Task: estimate the r²SCAN shifted to the HSE06 gap result for TeSO$_4$ (Cc).
Answer: refractive index n (λ → ∞) 1.98, electronic contribution to the dielectric constant 3.92, refractive index n (λ = 589 nm) 2.04, long-wavelength Δn 0.160, birefringence at 589 nm 0.183 and reciprocal dispersive power 24